Calculated properties

Formula	Symmetry	Theory	Remark	Total spin moment [μB per formula unit]
triclinic In$_{2}$PdSiSe$_{6}$	P1	r2SCAN+rVV10	-	0.00
VIrGe	F-43m	r²SCAN	-	0.00
triclinic CuMo$_{2}$Cl$_{7}$ (copper molybdenum chloride)	P$\bar{1}$	r²SCAN	-	0.00
tetragonal Ag$_{3}$NiO$_{3}$ (silver nickel oxide)	P4$_{2}$/mnm	r²SCAN	-	0.00
Yb2Pt	Pa-3	PBE	-	0.00
corundum V$_{2}$O$_{3}$	R$\bar{3}$c	PBEsol	other calculations of this phase find no net moment	2.22
cadmium thiogallate (Ga$_{2}$CdS$_{4}$)	-	HSE06	-	0.00
tetragonal Fe-Rh-Au-Ga compound FeRh$_{4}$AuGa$_{2}$	P4/mmm	PBEsol	another spin order may be lower	4.15
tetragonal Mn-Ir-Tl-Al compound Mn$_{2}$Ir$_{4}$TlAl	P4/mmm	TASK	not the ground state	7.40
TiVS2Se2	P3m1	PBE	another spin order may be lower	0.81
triclinic KCdCo$_{2}$Cl$_{8}$ (potassium cadmium cobalt chloride)	P$\bar{1}$	r2SCAN+U+rVV10	-	0.00
cubic Ir-Ni compound Ir$_{7}$Ni	Fm$\bar{3}$m	HSE06	-	2.77